trigonal magnesium cadmium mercury sulfide (MgCd$_{2}$HgS$_{4}$) in P3m1
functional: PBE0
calculated smallest direct gap: 2.467 eV